First-principles data

Crystal & Space group & Theory & Conduction-band effective mass along the lightest axis [mₑ] & m_e* (heaviest direction) [mₑ] & Conduction-band density-of-states effective mass [mₑ] & N_C (300 K) [cm⁻³] & m_h [mₑ] & Hole effective mass along the lightest direction [mₑ] \\
\hline
monoclinic SbTeSe & C2/m, monoclinic & HSE06 + SOC & 0.082 & 0.96 & 0.35 & 5.3e+18 & 0.28 & 0.17 \\
orthorhombic VCoP & Pnma, orthorhombic & HSE06 & 0.83 & 2.3 & 2.0 & 7.3e+19 & 1.6 & 0.97 \\